{"formula": "4Hb-TaS2", "xc": "optB88-vdW", "unit cell volume [Å³]": 233.4, "number of atoms in the cell": 12}
{"formula": "Pt2Ta9S6", "sg": "P-62m", "xc": "DFT-r2SCAN", "volume of the conventional unit cell (Z = 1) [Å³]": 318.9, "volume per atom [Å³]": 18.76}
{"formula": "CsRbPtH4", "sg": "I-4m2", "xc": "optB88-vdW", "volume of the conventional unit cell [Å³]": 309.1, "number of formula units Z": 2}
{"formula": "MgSc2Co", "sg": "P4/mmm", "xc": "DFT-HSE06", "unit cell volume [Å³]": 80.81, "number of atoms in the cell": 4}
{"formula": "Ti3MoCo2Si2Ge", "sg": "Amm2", "xc": "DFT-r2SCAN", "conventional cell volume [Å³]": 248.0, "number of formula units Z": 2}
{"formula": "SnGe", "sg": "P63mc", "xc": "GFN1-xTB (tight binding)", "volume of the conventional unit cell [Å³]": 113.1, "number of formula units Z": 2}
{"formula": "GaAl2B3Sb6", "sg": "P3m1", "xc": "DFT-r2SCAN", "cell volume V [Å³]": 281.6, "number of formula units Z": 1, "volume per atom [Å³]": 23.47}
{"formula": "K2CdSiTe4", "sg": "Fmm2", "xc": "DFT-r2SCAN", "volume of the conventional unit cell (96 atoms) [Å³]": 3213}
{"formula": "ZrGaAl2", "sg": "I4/mmm", "xc": "r2SCAN-L", "conventional cell volume [Å³]": 139.0, "number of formula units Z": 2, "volume per atom [Å³]": 17.38}
{"formula": "Pd4InGa5", "sg": "Cm", "xc": "DFT-r2SCAN", "unit cell volume [Å³]": 336.9, "number of atoms in the cell": 20}
{"formula": "MoRh3Al2", "sg": "P4/mmm", "xc": "SevenNet-l3i5 (machine-learned potential)", "unit cell volume [Å³]": 84.63, "number of formula units Z": 1}
{"formula": "BaSrZr2O6", "sg": "Cmcm", "xc": "DFT-PBE", "unit cell volume [Å³]": 586.3, "number of atoms in the cell": 40}
{"formula": "InGa2Al3Sb6", "sg": "P3m1", "xc": "vdW-DF3-opt2", "cell volume [Å³]": 364.2, "number of formula units Z": 1, "volume per atom [Å³]": 30.35}
{"formula": "Gd3YO4F4", "sg": "Cm", "xc": "DFT-PBEsol", "unit cell volume (24 atoms) [Å³]": 321.6, "volume per atom [Å³]": 13.40}
{"formula": "YAgSe2", "sg": "P-421m", "xc": "DFT-PBEsol", "unit cell volume (8 atoms) [Å³]": 187.6}
{"formula": "Cu2GeTe3", "sg": "Imm2", "xc": "HISS", "volume of the unit cell [Å³]": 320.8, "number of formula units Z": 2}
{"formula": "CaScSb", "sg": "P4/nmm", "xc": "DFT-HSE06", "cell volume V [Å³]": 162.8, "number of formula units Z": 2}
{"formula": "BaCuAl", "sg": "Pnma", "xc": "DFT-r2SCAN", "unit cell volume (12 atoms) [Å³]": 330.8}
{"formula": "CaRh3CuZn", "sg": "P-6m2", "xc": "DFT-r2SCAN", "conventional cell volume [Å³]": 98.58, "number of atoms in the cell": 6}
{"formula": "Al6N2P3As", "sg": "P3m1", "xc": "DFT-r2SCAN", "unit cell volume [Å³]": 206.0, "number of atoms in the cell": 12, "volume per atom [Å³]": 17.17}
{"formula": "Cu7Au2", "sg": "P-31m", "xc": "DFT-r2SCAN", "cell volume V (Z = 1) [Å³]": 118.6}
{"formula": "RbScGaF7", "sg": "Amm2", "xc": "DFT-PBEsol", "unit-cell volume (20 atoms) [Å³]": 268.6}
{"formula": "CaZrP", "sg": "P4/nmm", "xc": "PET-MAD-S 1.6 (machine-learned potential)", "volume of the conventional unit cell (Z = 2) [Å³]": 131.2}
{"formula": "NaBiSe2", "sg": "R-3m", "xc": "DFT-PBEsol", "volume of the unit cell (hexagonal axes) [Å³]": 316.9, "number of atoms in the cell": 12}
{"formula": "ZnTaSbO6", "sg": "F-43m", "xc": "DFT-PBE", "cell volume [Å³]": 489.4, "number of formula units Z": 4}
{"formula": "hexagonal K3Sb", "xc": "PW91", "conventional cell volume [Å³]": 348.3, "number of atoms in the cell": 8, "volume per atom [Å³]": 43.54}
{"formula": "TaSn3Te4S2Se2", "sg": "Pm", "xc": "r2SCAN+rVV10", "cell volume V [Å³]": 342.9, "number of atoms in the cell": 12}
{"formula": "LaCdPTe", "sg": "R-3m", "xc": "DFT-PBEsol", "unit-cell volume (hexagonal axes) [Å³]": 698.8, "number of atoms in the cell": 24, "volume per atom [Å³]": 29.12}
{"formula": "Al4N2PAs", "sg": "Pmm2", "xc": "DFT-r2SCAN", "unit cell volume (Z = 1) [Å³]": 121.6, "volume per atom [Å³]": 15.20}
{"formula": "LiScCo4", "sg": "F-43m", "xc": "DFT-r2SCAN", "conventional cell volume (24 atoms) [Å³]": 312.5}
{"formula": "Ge2Bi2S5", "sg": "P-3m1", "xc": "rev-vdW-DF2", "volume of the unit cell [Å³]": 210.2, "number of atoms in the cell": 9, "volume per atom [Å³]": 23.35}
{"formula": "Ba2ZrTiN4", "sg": "I-4", "xc": "PET-OMAD-S (machine-learned potential)", "cell volume V [Å³]": 286.0, "number of formula units Z": 2}